Simulation summary

crystal, symmetry, theory, result
RbPuTe₄, "P4/nbm, No. 125", r2SCAN+rVV10, energy above hull 0.0 meV/atom; cohesive energy 3.43 eV/atom; density 6.48 g/cm³; formation energy with spin-orbit coupling -0.984 eV/atom
C₇H₁₄N₄O₃, "P-1, No. 2", r2SCAN+rVV10, energy above hull 80 meV/atom; cohesive energy 4.51 eV/atom; density 1.49 g/cm³
Ca₂SnBr₆, "R-3m, No. 166", r2SCAN+rVV10, energy above hull 19 meV/atom; cohesive energy 3.66 eV/atom; density 3.83 g/cm³; formation energy with spin-orbit coupling -1.784 eV/atom
BaRuZnH₆, "P312, No. 149", DFT (r2SCAN), energy above hull 50 meV/atom; cohesive energy 2.97 eV/atom; density 4.90 g/cm³
C₁₈H₃₀N₈NiO₁₀, "P-1, No. 2", r2SCAN+rVV10, energy above hull 154 meV/atom; cohesive energy 4.62 eV/atom; density 1.67 g/cm³
Zn2AuGaTe4, I-42m, r2SCAN+rVV10, energy above hull 32 meV/atom; cohesive energy 2.90 eV/atom; density 6.55 g/cm³; formation energy with spin-orbit coupling -0.363 eV/atom
K₂CuMgBr₅, "Cmc2₁, No. 36", r2SCAN+rVV10, energy above hull 18 meV/atom; cohesive energy 3.21 eV/atom; density 3.75 g/cm³
Mg₃Te₂Se, "Cc, No. 9", r2SCAN+rVV10, energy above hull 18 meV/atom; cohesive energy 3.35 eV/atom; density 3.67 g/cm³; formation energy with spin-orbit coupling -1.152 eV/atom
horváthite-(Y) (NaY(CO₃)F₂), -, DFT (r2SCAN), energy above hull 0.0 meV/atom; cohesive energy 5.84 eV/atom; density 3.47 g/cm³
KBN2H6, P21, r2SCAN+rVV10, energy above hull 211 meV/atom; cohesive energy 3.39 eV/atom; density 1.53 g/cm³
CsAgAu2Se2, C2/m, r2SCAN+rVV10, energy above hull 10 meV/atom; cohesive energy 3.32 eV/atom; density 7.39 g/cm³; formation energy with spin-orbit coupling -0.479 eV/atom
LiBaTiF₆, "C2/c, No. 15", r2SCAN+U, energy above hull 21 meV/atom; density 3.73 g/cm³